Calculated properties

With r²SCAN+rVV10, we obtain for OsRb₂I₂Br₄ (Fmmm, No. 69) an Os–Br nearest-neighbor distance of 2.46 Å, an Os–I nearest-neighbor distance of 2.70 Å and a Rb–Br nearest-neighbor distance of 3.73 Å.

Calculations on RbV<sub>5</sub>Te<sub>8</sub> (C2/m) with r²SCAN+rVV10 yield a V–Te nearest-neighbor distance of 2.67 Å and a Rb–Te nearest-neighbor distance of 3.74 Å.

Calculations on Tl2Y2HfSe6 (C2/m) with r²SCAN+rVV10 yield a Hf–Se nearest-neighbor distance of 2.69 Å, an Y–Se nearest-neighbor distance of 2.85 Å and a Tl–Se nearest-neighbor distance of 3.23 Å.

With r2SCAN, we obtain for Ca2AuAs (Fm-3m) a Ca–As nearest-neighbor distance of 3.13 Å and a Ca–Au nearest-neighbor distance of 3.13 Å.

With r2SCAN, we obtain for Ba<sub>2</sub>PdIn<sub>3</sub> (Cm) a Pd–In nearest-neighbor distance of 2.79 Å, a Ba–In nearest-neighbor distance of 3.49 Å and a Ba–Pd nearest-neighbor distance of 3.54 Å.

Calculations on LaInIrO<sub>6</sub> (P-31c) with r2SCAN yield an Ir–O nearest-neighbor distance of 1.93 Å, an In–O nearest-neighbor distance of 2.16 Å and a La–O nearest-neighbor distance of 2.45 Å.

With r2SCAN, we obtain for Mg<sub>2</sub>CuGa<sub>3</sub> (Pmm2) a Cu–Ga nearest-neighbor distance of 2.41 Å, a shortest Ga–Ga distance of 2.51 Å, a Mg–Ga nearest-neighbor distance of 2.82 Å and a Mg–Cu nearest-neighbor distance of 2.83 Å.

Calculations on Ba<sub>5</sub>Zn<sub>4</sub>Ga (P4/mmm) with r2SCAN yield a Ba–Ga nearest-neighbor distance of 3.51 Å and a Ba–Zn nearest-neighbor distance of 3.51 Å.

With r2SCAN, we obtain for SrAuScS3 (Pnma) an Au–S nearest-neighbor distance of 2.50 Å, a Sc–S nearest-neighbor distance of 2.56 Å and a Sr–S nearest-neighbor distance of 2.97 Å.

Calculations on Ni<sub>3</sub>Rh<sub>2</sub> (I4/mmm) with r2SCAN yield a shortest Ni–Ni distance of 2.49 Å and a Ni–Rh nearest-neighbor distance of 2.57 Å.

With r2SCAN, we obtain for CaYPd<sub>4</sub>Ga<sub>2</sub> (P-6m2) a Pd–Ga nearest-neighbor distance of 2.60 Å, an Y–Pd nearest-neighbor distance of 2.92 Å and a Ca–Pd nearest-neighbor distance of 3.03 Å.

Calculations on WMoCr (I4mm) with r2SCAN yield a Mo–Cr nearest-neighbor distance of 2.64 Å and a W–Cr nearest-neighbor distance of 2.64 Å.

Calculations on CaCrRuP<sub>2</sub> (I-4m2) with r2SCAN yield a Cr–P nearest-neighbor distance of 2.35 Å, a Ru–P nearest-neighbor distance of 2.35 Å and a Ca–P nearest-neighbor distance of 3.09 Å.

Calculations on C<sub>5</sub>H<sub>5</sub>AlBr<sub>3</sub>N (P2<sub>1</sub>/c) with r²SCAN+rVV10 yield a H–C nearest-neighbor distance of 1.08 Å, a N–C nearest-neighbor distance of 1.35 Å, a N–Al nearest-neighbor distance of 1.93 Å and an Al–Br nearest-neighbor distance of 2.28 Å.

Calculations on Pd<sub>8</sub>SnAs<sub>2</sub> (C2/m) with r2SCAN yield a Pd–As nearest-neighbor distance of 2.42 Å and a Pd–Sn nearest-neighbor distance of 2.66 Å.

Calculations on Sm<sub>2</sub>Te<sub>2</sub>S (Cmcm) with r²SCAN+rVV10 yield a Sm–S nearest-neighbor distance of 2.80 Å and a Sm–Te nearest-neighbor distance of 3.08 Å.

Calculations on CsRbGeOSe<sub>2</sub> (P-1) with r²SCAN+rVV10 yield a Ge–O nearest-neighbor distance of 1.84 Å, a Ge–Se nearest-neighbor distance of 2.29 Å, a Rb–O nearest-neighbor distance of 2.77 Å and a Cs–O nearest-neighbor distance of 3.04 Å.

Calculations on V2NiPt6 (Fmmm) with r2SCAN yield a V–Pt nearest-neighbor distance of 2.61 Å and a Ni–Pt nearest-neighbor distance of 2.63 Å.

Calculations on Ba<sub>5</sub>Pd<sub>3</sub> (C2/m) with r2SCAN yield a Ba–Pd nearest-neighbor distance of 3.15 Å.

With r2SCAN, we obtain for Sr2O(CN2) (R-3m) a C–N nearest-neighbor distance of 1.23 Å, a Sr–N nearest-neighbor distance of 2.58 Å and a Sr–O nearest-neighbor distance of 2.64 Å.

With r2SCAN, we obtain for Ti<sub>6</sub>Ga<sub>2</sub>Al (P-62m) a Ti–Al nearest-neighbor distance of 2.63 Å and a Ti–Ga nearest-neighbor distance of 2.65 Å.

With r²SCAN+U, we obtain for CaVO3 (P-1) a V–O nearest-neighbor distance of 1.78 Å and a Ca–O nearest-neighbor distance of 2.27 Å.

With r2SCAN, we obtain for Nb3Si2 (P4/mbm) a shortest Si–Si distance of 2.42 Å and a Nb–Si nearest-neighbor distance of 2.59 Å.

With r2SCAN, we obtain for CaB<sub>2</sub>C<sub>6</sub> (Fmm2) a shortest C–C distance of 1.45 Å, a B–C nearest-neighbor distance of 1.51 Å and a Ca–C nearest-neighbor distance of 2.65 Å.

With r²SCAN+rVV10, we obtain for Mg<sub>2</sub>ICl<sub>3</sub> (P-3m1) a Mg–Cl nearest-neighbor distance of 2.52 Å and a Mg–I nearest-neighbor distance of 2.86 Å.

With r2SCAN, we obtain for Hf<sub>3</sub>MnFe<sub>2</sub> (P4/mmm) a Hf–Fe nearest-neighbor distance of 2.71 Å and a Hf–Mn nearest-neighbor distance of 2.81 Å.

Calculations on Cs<sub>2</sub>RbEuCl<sub>6</sub> (R-3m) with r²SCAN+rVV10 yield a Eu–Cl nearest-neighbor distance of 2.67 Å, a Rb–Cl nearest-neighbor distance of 3.14 Å and a Cs–Cl nearest-neighbor distance of 3.56 Å.

With r2SCAN, we obtain for HfPdAs (I4/mmm) a Hf–As nearest-neighbor distance of 2.66 Å and a Pd–As nearest-neighbor distance of 2.71 Å.

Calculations on Bi<sub>2</sub>PdO<sub>5</sub> (Pnma) with r2SCAN yield a Pd–O nearest-neighbor distance of 1.94 Å and a Bi–O nearest-neighbor distance of 2.11 Å.

Calculations on Ba<sub>8</sub>Cu<sub>8</sub>O<sub>19</sub> (P1) with r2SCAN yield a Cu–O nearest-neighbor distance of 1.80 Å and a Ba–O nearest-neighbor distance of 2.64 Å.

With r2SCAN, we obtain for Mg<sub>3</sub>Au<sub>2</sub>Zn<sub>7</sub> (R-3m) a shortest Zn–Zn distance of 2.54 Å, an Au–Zn nearest-neighbor distance of 2.68 Å, a Mg–Au nearest-neighbor distance of 2.97 Å and a Mg–Zn nearest-neighbor distance of 2.98 Å.

Calculations on Tl<sub>3</sub>ZrSb<sub>3</sub>S<sub>8</sub> (R-3m) with r²SCAN+rVV10 yield a Zr–S nearest-neighbor distance of 2.60 Å, a Sb–S nearest-neighbor distance of 2.73 Å and a Tl–S nearest-neighbor distance of 3.13 Å.